Cs₂PdF₆ in No. 225, p-type conduction by r²SCAN + spin-orbit coupling (remark: The holes are so heavy that they may hop rather than move in bands, which the calculation assumes) => 300 K Seebeck coefficient when doped to 1e+18 carriers per cubic centimeter 796 uV/K, 300 K Seebeck coefficient when doped to 1e+19 carriers per cubic centimeter 598 uV/K, 300 K Seebeck coefficient when doped to 1e+20 carriers per cubic centimeter 400 uV/K, 300 K Seebeck coefficient when doped to 1e+21 carriers per cubic centimeter 201 uV/K
GaZr2(PO4)3 in R-3c, electrons by HSE06 + spin-orbit coupling (remark: The electrons are so heavy that they may hop rather than move in bands, which the calculation assumes) => 300 K Seebeck coefficient when doped to 1e+18 carriers per cubic centimeter -731 uV/K, 300 K Seebeck coefficient when doped to 1e+19 carriers per cubic centimeter -532 uV/K, 300 K Seebeck coefficient when doped to 1e+20 carriers per cubic centimeter -334 uV/K, 300 K Seebeck coefficient when doped to 1e+21 carriers per cubic centimeter -134 uV/K
Mg₂InVN₄ in No. 31, p-type conduction by HSE06 + spin-orbit coupling => 300 K Seebeck coefficient when doped to 1e+18 carriers per cubic centimeter 624 uV/K, 300 K Seebeck coefficient when doped to 1e+19 carriers per cubic centimeter 428 uV/K, 300 K Seebeck coefficient when doped to 1e+20 carriers per cubic centimeter 246 uV/K, 300 K Seebeck coefficient when doped to 1e+21 carriers per cubic centimeter 100 uV/K
Be₂TeSe in No. 122, p-type conduction by r²SCAN + spin-orbit coupling => 300 K Seebeck coefficient when doped to 1e+18 carriers per cubic centimeter 456 uV/K, 300 K Seebeck coefficient when doped to 1e+19 carriers per cubic centimeter 269 uV/K, 300 K Seebeck coefficient when doped to 1e+20 carriers per cubic centimeter 119 uV/K, 300 K Seebeck coefficient when doped to 1e+21 carriers per cubic centimeter 38 uV/K
C₁₄H₂₆N₂O₁₂Zn in No. 2, p-type conduction by r²SCAN + spin-orbit coupling (remark: The holes are so heavy that they may hop rather than move in bands, which the calculation assumes) => 300 K Seebeck coefficient when doped to 1e+18 carriers per cubic centimeter 686 uV/K, 300 K Seebeck coefficient when doped to 1e+19 carriers per cubic centimeter 488 uV/K, 300 K Seebeck coefficient when doped to 1e+20 carriers per cubic centimeter 289 uV/K, 300 K Seebeck coefficient when doped to 1e+21 carriers per cubic centimeter 80 uV/K
AlPSe2S2 in P222, electrons by HSE06 + spin-orbit coupling => 300 K Seebeck coefficient when doped to 1e+18 carriers per cubic centimeter -538 uV/K, 300 K Seebeck coefficient when doped to 1e+19 carriers per cubic centimeter -343 uV/K, 300 K Seebeck coefficient when doped to 1e+20 carriers per cubic centimeter -170 uV/K, 300 K Seebeck coefficient when doped to 1e+21 carriers per cubic centimeter -58 uV/K
LuIrSi in No. 62, n-type conduction by HSE06 + spin-orbit coupling => 300 K Seebeck coefficient when doped to 1e+18 carriers per cubic centimeter -8 uV/K, 300 K Seebeck coefficient when doped to 1e+19 carriers per cubic centimeter -9 uV/K, 300 K Seebeck coefficient when doped to 1e+20 carriers per cubic centimeter -9 uV/K, 300 K Seebeck coefficient when doped to 1e+21 carriers per cubic centimeter -10 uV/K
Li2ZnSn in Fm-3m, electrons by r²SCAN + spin-orbit coupling (remark: The undoped crystal's own electrons and holes change the coefficient by 10 μV/K or more up to 10²¹ per cm³ at 300 K, up to 10²¹ at 600 K and up to 10²¹ at 900 K, and the second set's often at heavier doping and lower temperature too. Those values, of which some even have their sign reversed, hang on the overlap, and on giving electrons and holes the same relaxation time. r2SCAN can close a real gap. HSE06 gives these bands no gap) => 300 K Seebeck coefficient when doped to 1e+18 carriers per cubic centimeter 2 uV/K, 300 K Seebeck coefficient when doped to 1e+19 carriers per cubic centimeter 2 uV/K, 300 K Seebeck coefficient when doped to 1e+20 carriers per cubic centimeter 2 uV/K, 300 K Seebeck coefficient when doped to 1e+21 carriers per cubic centimeter 2 uV/K
Na₃SmBr₆ in No. 148, n-type conduction by r²SCAN + spin-orbit coupling (remark: The electrons are so heavy that they may hop rather than move in bands, which the calculation assumes) => 300 K Seebeck coefficient when doped to 1e+18 carriers per cubic centimeter -744 uV/K, 300 K Seebeck coefficient when doped to 1e+19 carriers per cubic centimeter -546 uV/K, 300 K Seebeck coefficient when doped to 1e+20 carriers per cubic centimeter -348 uV/K, 300 K Seebeck coefficient when doped to 1e+21 carriers per cubic centimeter -150 uV/K
YScIn₂O₆ in No. 146, p-type conduction by HSE06 + spin-orbit coupling => 300 K Seebeck coefficient when doped to 1e+18 carriers per cubic centimeter 809 uV/K, 300 K Seebeck coefficient when doped to 1e+19 carriers per cubic centimeter 611 uV/K, 300 K Seebeck coefficient when doped to 1e+20 carriers per cubic centimeter 413 uV/K, 300 K Seebeck coefficient when doped to 1e+21 carriers per cubic centimeter 218 uV/K
KNbO₃ in No. 38, n-type conduction by HSE06 + spin-orbit coupling => 300 K Seebeck coefficient when doped to 1e+18 carriers per cubic centimeter -426 uV/K, 300 K Seebeck coefficient when doped to 1e+19 carriers per cubic centimeter -236 uV/K, 300 K Seebeck coefficient when doped to 1e+20 carriers per cubic centimeter -93 uV/K, 300 K Seebeck coefficient when doped to 1e+21 carriers per cubic centimeter -61 uV/K
YVO4 in I41/amd, electrons by r²SCAN + spin-orbit coupling => 300 K Seebeck coefficient when doped to 1e+18 carriers per cubic centimeter -518 uV/K, 300 K Seebeck coefficient when doped to 1e+19 carriers per cubic centimeter -322 uV/K, 300 K Seebeck coefficient when doped to 1e+20 carriers per cubic centimeter -142 uV/K, 300 K Seebeck coefficient when doped to 1e+21 carriers per cubic centimeter -38 uV/K
SrSn₃Te₄ in No. 123, p-type conduction by HSE06 + spin-orbit coupling => 300 K Seebeck coefficient when doped to 1e+18 carriers per cubic centimeter 250 uV/K, 300 K Seebeck coefficient when doped to 1e+19 carriers per cubic centimeter 171 uV/K, 300 K Seebeck coefficient when doped to 1e+20 carriers per cubic centimeter 73 uV/K, 300 K Seebeck coefficient when doped to 1e+21 carriers per cubic centimeter 33 uV/K
Bi₂WO₆ in No. 12, p-type conduction by r²SCAN + spin-orbit coupling => 300 K Seebeck coefficient when doped to 1e+18 carriers per cubic centimeter 678 uV/K, 300 K Seebeck coefficient when doped to 1e+19 carriers per cubic centimeter 480 uV/K, 300 K Seebeck coefficient when doped to 1e+20 carriers per cubic centimeter 282 uV/K, 300 K Seebeck coefficient when doped to 1e+21 carriers per cubic centimeter 84 uV/K
Ge₄SiS₆ in No. 9, p-type conduction by HSE06 + spin-orbit coupling => 300 K Seebeck coefficient when doped to 1e+18 carriers per cubic centimeter 575 uV/K, 300 K Seebeck coefficient when doped to 1e+19 carriers per cubic centimeter 379 uV/K, 300 K Seebeck coefficient when doped to 1e+20 carriers per cubic centimeter 195 uV/K
CsMo₃Se₃ in No. 176, n-type conduction by HSE06 + spin-orbit coupling => 300 K Seebeck coefficient when doped to 1e+18 carriers per cubic centimeter -1 uV/K, 300 K Seebeck coefficient when doped to 1e+19 carriers per cubic centimeter -5 uV/K, 300 K Seebeck coefficient when doped to 1e+21 carriers per cubic centimeter -18 uV/K
BaCrO4 in Pnma, electrons by HSE06 + spin-orbit coupling (remark: The electrons are so heavy that they may hop rather than move in bands, which the calculation assumes) => 300 K Seebeck coefficient when doped to 1e+18 carriers per cubic centimeter -793 uV/K, 300 K Seebeck coefficient when doped to 1e+19 carriers per cubic centimeter -594 uV/K, 300 K Seebeck coefficient when doped to 1e+20 carriers per cubic centimeter -397 uV/K, 300 K Seebeck coefficient when doped to 1e+21 carriers per cubic centimeter -206 uV/K
Cd₃BeO₄ in No. 31, n-type conduction by r²SCAN + spin-orbit coupling (remark: The undoped crystal's own electrons and holes change the coefficient by 10 μV/K or more up to 10¹⁸ per cm³ at 900 K, and the second set's often at heavier doping and lower temperature too. Those values hang on the gap, and on giving electrons and holes the same relaxation time. r2SCAN usually makes a gap too narrow. HSE06 gives these bands a gap of 1.84 eV) => 300 K Seebeck coefficient when doped to 1e+18 carriers per cubic centimeter -285 uV/K, 300 K Seebeck coefficient when doped to 1e+19 carriers per cubic centimeter -116 uV/K, 300 K Seebeck coefficient when doped to 1e+20 carriers per cubic centimeter -33 uV/K
MgF₂ in No. 205, p-type conduction by r²SCAN + spin-orbit coupling (remark: The holes are so heavy that they may hop rather than move in bands, which the calculation assumes) => 300 K Seebeck coefficient when doped to 1e+18 carriers per cubic centimeter 821 uV/K, 300 K Seebeck coefficient when doped to 1e+19 carriers per cubic centimeter 623 uV/K, 300 K Seebeck coefficient when doped to 1e+20 carriers per cubic centimeter 426 uV/K, 300 K Seebeck coefficient when doped to 1e+21 carriers per cubic centimeter 235 uV/K
BaGa₂O₃S in No. 44, p-type conduction by r²SCAN + spin-orbit coupling (remark: The holes are so heavy that they may hop rather than move in bands, which the calculation assumes) => 300 K Seebeck coefficient when doped to 1e+18 carriers per cubic centimeter 737 uV/K, 300 K Seebeck coefficient when doped to 1e+19 carriers per cubic centimeter 539 uV/K, 300 K Seebeck coefficient when doped to 1e+20 carriers per cubic centimeter 340 uV/K, 300 K Seebeck coefficient when doped to 1e+21 carriers per cubic centimeter 138 uV/K
AgCu₂PSe₄ in No. 121, n-type conduction by r²SCAN + spin-orbit coupling (remark: The undoped crystal's own electrons and holes change the coefficient by 10 μV/K or more up to 10¹⁹ per cm³ at 900 K, and the second set's often at heavier doping and lower temperature too. Those values hang on the gap, and on giving electrons and holes the same relaxation time. r2SCAN usually makes a gap too narrow. HSE06 gives these bands a gap of 1.22 eV) => 300 K Seebeck coefficient when doped to 1e+18 carriers per cubic centimeter -207 uV/K, 300 K Seebeck coefficient when doped to 1e+19 carriers per cubic centimeter -75 uV/K, 300 K Seebeck coefficient when doped to 1e+20 carriers per cubic centimeter -68 uV/K, 300 K Seebeck coefficient when doped to 1e+21 carriers per cubic centimeter -38 uV/K
RbNdSe₂ in No. 166, p-type conduction by HSE06 hybrid DFT => 300 K Seebeck coefficient when doped to 1e+18 carriers per cubic centimeter 540 uV/K, 300 K Seebeck coefficient when doped to 1e+19 carriers per cubic centimeter 344 uV/K, 300 K Seebeck coefficient when doped to 1e+20 carriers per cubic centimeter 162 uV/K, 300 K Seebeck coefficient when doped to 1e+21 carriers per cubic centimeter 36 uV/K
Ba3CrN3 in P63/m, holes by HSE06 + spin-orbit coupling => 300 K Seebeck coefficient when doped to 1e+18 carriers per cubic centimeter -13 uV/K, 300 K Seebeck coefficient when doped to 1e+19 carriers per cubic centimeter -13 uV/K, 300 K Seebeck coefficient when doped to 1e+20 carriers per cubic centimeter -8 uV/K, 300 K Seebeck coefficient when doped to 1e+21 carriers per cubic centimeter -10 uV/K
SrGa₂Se₄ in No. 66, p-type conduction by r²SCAN + spin-orbit coupling => 300 K Seebeck coefficient when doped to 1e+18 carriers per cubic centimeter 610 uV/K, 300 K Seebeck coefficient when doped to 1e+19 carriers per cubic centimeter 413 uV/K, 300 K Seebeck coefficient when doped to 1e+20 carriers per cubic centimeter 221 uV/K, 300 K Seebeck coefficient when doped to 1e+21 carriers per cubic centimeter 63 uV/K